Simulation summary

RbGaGe2S6 [P1] by r2SCAN+rVV10 -> volume of the conventional unit cell 239.5 Å³, number of formula units Z 1
Cs₂KOsO₅F [#99] by r2SCAN -> volume of the conventional unit cell (Z = 1) 198.4 Å³